Calculated properties

TiVC2 [No. 166], dilute Cl solute / r2SCAN / solution energy of Cl on the C site 0.90 eV / C-site substitutional solution enthalpy of Cl at solute saturation 2.95 eV / volume change per Cl atom substituting for C 11.8 Å³